Compound, Space group, Functional, Site-resolved spin magnetic moment of Co [μB]
alpha-cobalt diiodide, "P-3m1, No. 164", PBE+U, 2.55